Compound  Symmetry  Theory  Remark  Result
AgCsSe  P63/mmc, No. 194  r2SCAN+rVV10  -  total magnetization per formula unit 0.00 Bohr magnetons
Al2Ru2LaB  P4/mmm, No. 123  r2SCAN  -  magnetic moment 0.00 μB/formula unit
Ni12LaB6  Cmc21, No. 36  B3LYP  -  magnetic moment per formula unit 0.00 μB
cubic VPbO3  -  optB88-vdW  -  net magnetic moment 0.36 μB/formula unit
AgMn2AsTe4  I-42m  TM  not the ground state  magnetic moment 9.95 μB/formula unit
H6O10CaS2  P-1, No. 2  r2SCAN+D3  -  magnetic moment per formula unit 0.00 μB
AlRhTi2  I4/mmm, No. 139  r2SCAN  -  total spin moment 0.00 μB per formula unit
double perovskite WMnBa2O6  -  r2SCAN+U  -  total spin moment per formula unit 0.00 μB